First-principles data

Calculations on C9H12N4O3 [No. 2] with r2SCAN+rVV10 shifted to the HSE06 gap yield a refractive index at long wavelengths of 1.68, an electronic permittivity of 2.83, a refractive index at 589 nm of 1.71, a birefringence at long wavelengths of 0.202, a birefringence at 589 nm of 0.213 and a Abbe number of 37.
Calculations on Cd1 Li2 Si1 Te4 [No. 121] with r2SCAN yield a shear modulus (Hill average) of 12.49 GPa, a Young's modulus (Hill average) of 32.84 GPa, an elastic constant C11 of 44.12 GPa, an elastic constant C12 of 28.37 GPa, an elastic constant C13 of 21.87 GPa and an elastic constant C33 of 36.44 GPa.
Calculations on Au1 Mo1 Pd2 [No. 160] with r2SCAN yield a plasma frequency of 5.99 eV, a rms Fermi velocity of 5.39 ×10⁵ m/s, a resistivity times mean free path of 9.03 ×10⁻¹⁶ Ω m², a lowest plasma frequency of 4.64 eV, a highest plasma frequency of 6.57 eV and a resistivity times mean free path along best axis of 7.48 ×10⁻¹⁶ Ω m².
With r2SCAN+rVV10, we obtain for C20H42S2 [P-1] a formation energy of -0.17 eV per atom.
With DSH, we obtain for GeBr2 (germanium dibromide) [No. 186] a theoretical smallest direct gap of 3.345 eV.
Calculations on Hg2RhF8 [P-1] with r2SCAN yield an electron density of states mass of 9.8 m_e, an effective density of conduction states at 300 K of 7.7e+20 per cm³, a distance to the next conduction band of its spin of 1.28 eV, a distance to the conduction bottom of the other spin of 1.35 eV, a hole mass of 47 m_e and a hole density of states mass of 20 m_e.
Calculations on Ca2 O8 Ti3 [No. 65] with r2SCAN+rVV10 yield a theoretical band gap of 1.97 eV.
Calculations on RhAs2 [P21/c] with r2SCAN yield a net magnetic moment of 0.00 μB per atom.
Calculations on Na2ScPuO6 [R-3] with r2SCAN+U yield a mean Bader basin volume (Na) of 8.5 Å³, a mean Bader basin volume (Sc) of 8.4 Å³, a mean Bader basin volume (Pu) of 12.9 Å³ and a mean Bader basin volume (O) of 14.8 Å³.
Calculations on Cu2 Ni1 Y6 [No. 71] with r2SCAN yield a states at the Fermi level per eV per atom of its element (Y 4d) of 0.92, a states at the Fermi level per eV per atom of its element (Ni 3d) of 0.41 and a states at the Fermi level per eV per atom of its element (Cu 3d) of 0.089.
With r2SCAN, we obtain for Ag2 O4 Si1 Zn1 [No. 82] an elastic constant (C11) of 146 GPa, an elastic constant (C12) of 122 GPa, an elastic constant (C13) of 104 GPa, an elastic constant (C33) of 122 GPa, an elastic constant (C44) of 11.4 GPa and an elastic constant (C66) of 29.9 GPa.
Calculations on Li2 Na4 O5 Sn1 [No. 107] with r2SCAN shifted to the HSE06 gap yield a refractive index at long wavelengths of 1.71, an electronic permittivity of 2.91, a refractive index at 589 nm of 1.74, a birefringence at long wavelengths of 0.031, a birefringence at 589 nm of 0.036 and a Abbe number of 30.
With r2SCAN, we obtain for Y10In3Bi3 [P-62m] a states at the Fermi level of 0.42 per eV per atom.
With r2SCAN+rVV10, we obtain for TlH2SCl [Pmma] a hole mass (along a) of 0.37 m_e, a hole mass (along b) of 0.45 m_e and a hole mass (along c) of 2.1 m_e.
Calculations on PtS2 (platinum(IV) sulfide) [No. 166] (for T = 300 K) with r2SCAN+rVV10 yield a cubic forces at classical thermal displacements percent of harmonic of 13, a four phonon percent of heat carrying phonons scattering of 6 and a tunnelling percent of conductivity of 0.00.
With r2SCAN+rVV10, we obtain for a tetragonal Zr2Ni(110)/face-centered cubic Pt(111) stack a work of separation of 5.50 J/m², a shortest distance across of 2.58 Å and a contact potential of -2.39 eV.